Lu2TiO5 (Pnma), 300 K
functional: r²SCAN
frequency below which heat is carried (50%): 51 cm-1
frequency below which heat is carried (90%): 146 cm-1

lithiowodginite (LiTa3O8), manganese on the lithium site, at the allowed chemical potentials that minimize its formation energy
functional: r²SCAN with HSE06 band edges
remark: further charges may be stable
formation energy with Fermi level at valence band top (charge +5): -9.37 eV
formation energy with Fermi level at valence band top (charge +4): -8.98 eV
formation energy with Fermi level at valence band top (charge +3): -8.67 eV
formation energy with Fermi level at valence band top (charge +2): -6.77 eV
formation energy with Fermi level at valence band top (charge +1): -4.39 eV

hexagonal lanthana (P-3m1), vacancy–fluorine complex (V(La)–F(O))
functional: PBE0
remark: the host may rearrange around F_O–v_La(0); F_O–v_La can rearrange into a lower defect; the host may rearrange around v_La(-1)
binding energy (positive if they attract) (F_O(+1) + v_La(-1) → F_O–v_La(0)): 0.42 eV

CaGeSiO5 (C2/c)
functional: HSE06
calculated band gap: 5.73 eV

ordered GaSb0.125As0.875 (F-43m), arsenic self-interstitial, at the allowed chemical potentials that minimize its formation energy
functional: r²SCAN with HSE06 band edges
formation energy with Fermi level at valence band top (charge +3): 3.92 eV
formation energy with Fermi level at valence band top (charge +2): 3.75 eV
formation energy with Fermi level at valence band top (charge +1): 3.74 eV
formation energy with Fermi level at valence band top (charge -1): 4.52 eV

monoclinic hafnia (P2_1/c), yttrium–lanthanum complex (Y(Hf)–La(Hf))
functional: HSE06
remark: shallow levels aren't counted
lowest stable charge: -2 e

CrAlF6 (Fm-3m), on the lattice of MoAlF6
functional: r²SCAN
mean electron mass: 1.54 electron masses

C22H30N2O12 (P-1)
functional: r²SCAN+rVV10
elastic constant (C11): 26.2 GPa
elastic constant (C12): 15.6 GPa
elastic constant (C13): 18.3 GPa
elastic constant (C22): 44.6 GPa
elastic constant (C23): 11.0 GPa
elastic constant (C33): 56.6 GPa

ZrFe4Al8 (I4/mmm)
functional: r²SCAN
field gradient Vzz (Zr): 1.90 ×10²¹ V/m²
field gradient's asymmetry (Zr): 0.00
quadrupole coupling size (Zr): 8.09 MHz
highest NQR line (Zr): 2.43 MHz
field gradient Vzz (Fe): -2.58 ×10²¹ V/m²
field gradient's asymmetry (Fe): 0.23

La2Lu2Co2Sn5 (Cm)
functional: r²SCAN
energy of formation: -0.53 eV per atom

glassy Se0.59As0.18Ge0.16P0.07
functional: r²SCAN+rVV10
remark: a learned potential made the glass
mean Born charge (As): 1.34 e
mean Born charge (Ge): 2.45 e
mean Born charge (P): 0.74 e
mean Born charge (Se): -1.16 e

PbRhPuO6 (P-31c)
functional: r²SCAN
volume: 14.7 Å³ per atom

Ag2CdSiSeTe3(010) surface (Cm), 8.8 Å slab
functional: TASK
surface ionization energy: 5.48 eV

Sr4Te3(01-18) surface (R-3m)
functional: r²SCAN+rVV10
work function: 2.54 eV

MnAl3 (I4/mmm)
functional: r²SCAN
remark: doubtful: the average over energy may be far from the value at the Fermi level itself, and can even change the other way
density of states within about 0.4 eV of the Fermi level: 0.280 states/eV per atom
spin polarisation near the Fermi level: 31.61 %

Ba2CaAg6 (P6/mmm)
functional: r²SCAN
shear modulus: 15.7 GPa
Young's modulus: 41.4 GPa
Poisson ratio: 0.32
density: 6.40 g/cm³
hydrostatic bulk modulus: 34.6 GPa
universal anisotropy index: 0.48

R-3m Th3N4(0001) on Cmce BaB2Se6(001)
functional: r²SCAN+rVV10 with HSE06 band edges
valence offset (film less substrate): 0.83 eV
conduction offset (film less substrate): 0.47 eV

LaRuSi2 (P2_1/m)
functional: r²SCAN
superconducting gap: 0.30 meV
gap spread: 64 %
London penetration depth: 71 nm
coherence length: 200 nm
Sommerfeld coefficient with phonon enhancement: 7.1 mJ/(K² mol of formula units)
states of both spins at Fermi level: 0.48 per eV per atom

Gd3O4Cl (Cmcm)
functional: HSE06
calculated least direct gap: 5.44 eV

AlGaSSe2 (Cm)
functional: LDA
volume: 21.3 Å³ per atom

PbCd2S3 (P3m1)
functional: PBEsol0
calculated band gap: 2.61 eV

TaW2Ti4Mo2 (C2/m)
functional: EAM (force field)
volume: 16.8 Å³ per atom

Cs2KTiF6 (Immm)
functional: r²SCAN+U
field gradient Vzz (Cs): -1.02 ×10²¹ V/m²
field gradient's asymmetry (Cs): 0.40
quadrupole coupling size (Cs): 0.085 MHz
highest NQR line (Cs): 0.018 MHz
field gradient Vzz (K): -0.21 ×10²¹ V/m²
field gradient's asymmetry (K): 0.38

Pb4LaSb3O13 (R3m)
functional: HSE06
calculated band gap: 2.56 eV

Te2Br (ditellurium bromide) (Cm)
functional: r²SCAN+rVV10
electrons per atom (filled shells, Te 5s): 1.9
band centre from the valence band top (filled shells, Te 5s): -11.14 eV
electrons per atom (filled shells, Te 5p): 3.8
band centre from the valence band top (filled shells, Te 5p): -3.00 eV
electrons per atom (filled shells, Br 4p): 5.4
band centre from the valence band top (filled shells, Br 4p): -2.24 eV

CsNaCeO3 (P2_1/m)
functional: r²SCAN shifted to the HSE06 gap
refractive index at 589 nm (at 32° from c): 1.77
refractive index at 589 nm (at 51° from a): 1.89
refractive index at 589 nm (along b): 1.91

Th3AuC (Cmcm)
functional: r²SCAN
mean Bader charge (Th): 1.32 e
mean Bader charge (Au): -1.86 e
mean Bader charge (C): -2.11 e

YCo2Ge2 (I4/mmm), +1.5% biaxial strain in the (001) plane
functional: r²SCAN
volume: 15.8 Å³ per atom

NdPmAl2O6 (Imm2)
functional: r²SCAN
mean electron mass: 0.58 electron masses

Na2Ga2SeTe3 (Fmm2), (010)-plane biaxial strain: -1.2%
functional: LDA
remark: doubtful: the gap is so narrow that the bands may be inverted
mean electron mass: 0.21 electron masses

GaAl3N4 (Cm), (10-1) surface, ending in Al2N2 over GaAlN2, from the bulk band edges
functional: r²SCAN
surface electron affinity: 1.99 eV

Na2LuMoO4(PO4) (Ibca), lutetium-on-sodium antisite
functional: HSE06
transition level above valence band (+2/+1): 4.23 eV
transition level below conduction band (+2/+1): 1.48 eV
transition level above valence band (+1/0): 4.78 eV
transition level below conduction band (+1/0): 0.93 eV